Within r2SCAN+U, scaled to measurement, Sr3As2O4F4 (P2_1/c, #14) is found to have a r²SCAN+U emission energy Eem of Mn²⁺ of 2.25 eV.
Within r2SCAN+U, scaled to measurement, cubic perovskite AgMgF3 is found to have a r²SCAN+U emission energy Eem of Mn²⁺ of 2.05 eV.
MgZnTaN3 (Cc) was studied in r2SCAN+U, scaled to measurement, where its r²SCAN+U emission energy Eem of Mn²⁺ equals 1.59 eV.
Within r2SCAN+U, scaled to measurement, PbSb2O6-type CaSb2O6 is found to have a r²SCAN+U emission energy Eem of Mn²⁺ of 2.45 eV.
Zn3(BO3)2 (Pnnm, #58) was studied in r2SCAN+U, scaled to measurement, where its r²SCAN+U emission energy Eem of Mn²⁺ equals 1.81 eV.